Simulation summary

According to r2SCAN+rVV10, h-YInO3(10-10) with a tetragonal Ti4O5(100) overlayer has a shortest distance across the interface of 1.76 Å and an interfacial dipole shift of -0.49 eV.